InTe in R3m by HSE06 + spin-orbit coupling -> electrical conductivity per relaxation time σ/τ of the undoped material at 600 K 0.00070 ×10¹⁸ per Ω m s, electrical conductivity per relaxation time σ/τ of the undoped material at 900 K 0.025 ×10¹⁸ per Ω m s